DFT results

Task: estimate the r²SCAN result for ScAuAl [Pnma].
Answer: mean imaginary part of the interband dielectric function from 800 to 2500 nm 31

Task: estimate the r²SCAN result for low-temperature argyrodite Ag8SnSe6.
Answer: density-of-states mass of conduction electrons 0.089 mₑ, effective density of states in the conduction band at 300 K 6.7e+17 cm^-3, CB1–CB2 separation 0.84 eV, hole effective mass mp* 2.0 mₑ, DOS effective mass m*_DOS (holes) 3.4 mₑ and valence band effective density of states Nv at 300 K 1.6e+20 cm^-3

Task: estimate the r2SCAN+rVV10 result for SrGeAs2 [I-42d].
Answer: mean Bader charge on strontium atoms 1.46 e, mean Bader charge on germanium atoms 0.49 e and mean Bader charge on arsenic atoms -0.98 e

Task: estimate the r²SCAN result for Na3Y3(BO3)4 [P6_3mc].
Answer: mh (∥ ab) 1.8 mₑ and hole mass parallel to the c-axis 4.0 mₑ

Task: estimate the HISS result for Mg2Sc2Pd [I4/mmm].
Answer: density of states within about 0.2 eV of the Fermi energy 0.364 states/eV per atom

Q: What does r²SCAN give for monoclinic Cr3Te4?
A: The cell volume per atom is 25.1 Å3/atom.

Task: estimate the vdW-DF3-opt1 result for a (1 0 0)-oriented K2HgGeSe4 surface [I-42m] (t_film = 15.9 Å).
Answer: calculated Eg^dir 1.625 eV

Q: What does GGA-PBEsol give for strontium hafnate (SrHfO3) [Cmcm] (+1% uniaxial strain parallel to [100])?
A: The CBM effective mass is 0.55 mₑ.

Q: What does HSE give for the (0001) surface of Pt4B [R-3m] (21.0 Å film) (remark: doubtful: it includes the strain energy of another functional's geometry)?
A: The E_surf is 1.41 J/m².

Task: estimate the r2SCAN+rVV10 result for Ba7Ga4Sb9 [Pmmn].
Answer: PDOS(EF) of barium 5d orbitals per eV per atom of Ba 0.006, PDOS(EF) of gallium 4s orbitals per eV per atom of Ga 0.005, PDOS(EF) of gallium 4p orbitals per eV per atom of Ga 0.019, PDOS(EF) of antimony 5s orbitals per eV per atom of Sb 0.004 and PDOS(EF) of antimony 5p orbitals per eV per atom of Sb 0.040

Q: What does the study of a defect (r2SCAN+rVV10, against HSE06's band edges) give for the Ni interstitial (Ni_i) in Bi4As2Se3 [P-3m1]?
A: The defect formation energy (DFE) with EF at the center of the band gap, under defect-favoring growth conditions is 1.18 eV and the energy to form the interstitial from its elemental reservoir at a mid-gap Fermi level is 0.46 eV.

Q: What does r²SCAN give for CeNF [P4/nmm] (at T = 300 K)?
A: The phonon frequency below which 50% of the heat is carried is 105 cm⁻¹ and the phonon frequency below which 90% of the heat is carried is 393 cm⁻¹.

Q: What does r²SCAN give for Mg2NbN3 [C2/m]?
A: The calculated energy band gap is 1.19 eV.

Q: What does r2SCAN+rVV10 give for Tl2ErYSe4 [P2/m]?
A: The Er–Se nearest-neighbor distance is 2.84 Å, the Y–Se nearest-neighbor distance is 2.86 Å and the Tl–Se nearest-neighbor distance is 3.28 Å.

Task: estimate the r²SCAN result for YHg3 [P6_3/mmc].
Answer: Tc (μ* = 0.10) 1.6 K and Tc (μ* = 0.16) 0.67 K

Q: What does r2SCAN+rVV10 give for C3H8ON2 [P2_12_12]?
A: The energy offset between the first and second valence bands is 0.00 eV.